First-principles data

Measurements on BaO (rocksalt, Fm-3m) at ambient pressure find a static permittivity of 34.
Task: estimate the PBEsol result for rock-salt BaO (space group Fm-3m) (at 4 GPa).
Answer: ε(0) 65

Task: estimate the r2SCAN result for orthorhombic Y₅ZrZn₆ (space group Cmmm, #65).
Answer: stiffness coefficient c44 52.9 GPa, stiffness coefficient c55 52.3 GPa and stiffness coefficient c66 21.6 GPa